formula  space group  theory  remark  result
Al$_3$InSe$_8$Zn$_2$  C2  DFT-PBEsol  -  volume of the unit cell 679.1 Å³; number of atoms in the cell 28
KSbZn  P2$_1$3  DFT-r2SCAN  -  volume of the unit cell 380.4 Å³; number of atoms in the cell 12
Fe3Ga2Si4  Cmcm  DFT-HSE06  -  volume of the unit cell 435.5 Å³; number of atoms in the cell 36
F$_6$SnSr  Immm  DFT-HSE06  -  volume of the unit cell (16 atoms) 338.3 Å³; volume per atom 21.14 Å³
Pb7Bi4Se13  C2/m  PET-OMAD-S (machine-learned potential)  -  volume of the unit cell (48 atoms) 1370 Å³; volume per atom 28.55 Å³
BaSr2CaO4  Cmmm  DFT-HSE06  -  volume of the unit cell 275.1 Å³; number of formula units Z 2
Fe$_2$MnNi$_2$  R$\bar{3}$m  MEAM (force field)  -  volume of the unit cell (hexagonal axes, Z = 3) 173.5 Å³; volume per atom 11.56 Å³
LaAu2CdGa2  P-3m1  DFT-PBEsol  -  volume of the unit cell (6 atoms) 123.1 Å³
Al$_4$CoCu$_5$  P3m1  DFT-r2SCAN  -  volume of the unit cell 130.2 Å³; number of atoms in the cell 10; volume per atom 13.02 Å³
CdCu$_3$NiSe$_4$  P$\bar{4}$3m  DFT-PBE  doubtful  volume of the unit cell 194.9 Å³; number of formula units Z 1
Bi$_4$UY$_3$  Pm$\bar{3}$m  DFT (LDA)  -  volume of the unit cell (8 atoms) 235.9 Å³
bcc K  -  DFT-PBEsol  doubtful  volume of the unit cell 141.4 Å³; number of atoms in the cell 2
Ag$_5$F$_8$Ni  R$\bar{3}$m  PBE+U  -  volume of the unit cell (hexagonal axes) 692.6 Å³; number of atoms in the cell 42
La$_2$O$_6$ScY  P$\bar{6}$m2  PET-OMat-S (machine-learned potential)  -  volume of the unit cell (10 atoms) 198.8 Å³
beta-AlGaO$_3$  -  DFT-PBEsol  -  volume of the unit cell 202.0 Å³; number of atoms in the cell 20
As$_2$BaCd$_2$O$_8$  R$\bar{3}$  DFT-r2SCAN  -  volume of the unit cell (hexagonal axes) 548.0 Å³; number of formula units Z 3